amorphous Si53B47 oxide by r2SCAN with HSE06's shift (remark: a learned potential made the glass) => computed band gap energy by the Tauc method 8.394 eV, refractive index at 633 nm 1.455
amorphous Nb74Zr21La5 oxide by r2SCAN with HSE06's shift (remark: a learned potential made the glass) => computed band gap energy by the Tauc method 4.309 eV, refractive index at 633 nm 2.142
amorphous Al69Zr16Ti10Hf5 oxide by r2SCAN with HSE06's shift (remark: a learned potential made the glass) => computed band gap energy by the Tauc method 4.475 eV, refractive index at 633 nm 1.885
a-Se₅₀Ge₃₁As₁₉ by r2SCAN with HSE06's shift (remark: a learned potential made the glass; this method failed a lab check: Tauc gap, between like materials) => computed band gap energy by the Tauc method 1.109 eV
a-Hf₀.₇₆La₀.₁₆Si₀.₀₈O₀.₈₈N₀.₆₉ by r2SCAN with HSE06's shift (remark: a learned potential made the glass) => computed band gap energy by the Tauc method 3.528 eV, refractive index at 633 nm 2.338
a-Se₆₇Si₃₃ by r2SCAN with HSE06's shift (remark: a learned potential made the glass; this method failed a lab check: Tauc gap, between like materials) => computed band gap energy by the Tauc method 2.593 eV
amorphous Si54Ge46 oxide by r2SCAN with HSE06's shift (remark: a learned potential made the glass) => computed band gap energy by the Tauc method 5.879 eV, refractive index at 633 nm 1.524
amorphous Li₂O-doped SiO₂ (6.4 mol% Li₂O) by r2SCAN with HSE06's shift (remark: a learned potential made the glass) => computed band gap energy by the Tauc method 7.446 eV, refractive index at 633 nm 1.492
amorphous Zn60In24W16 oxide by r2SCAN with HSE06's shift (remark: a learned potential made the glass) => computed band gap energy by the Tauc method 3.268 eV, refractive index at 633 nm 2.089
amorphous Ge31Ga11Se48Te10 by r2SCAN with HSE06's shift (remark: a learned potential made the glass; this method failed a lab check: Tauc gap, between like materials) => computed band gap energy by the Tauc method 1.134 eV